Simulation summary

- high-temperature monoclinic bismuth phosphate: r2SCAN total magnetic moment per atom 0.00 μB per atom
- TiMoGa (P63/mmc), no spin: r2SCAN volumetric mass density 7.76 g/cm3, atomization energy per atom 4.77 eV per atom, D(EF) 0.53 per eV per atom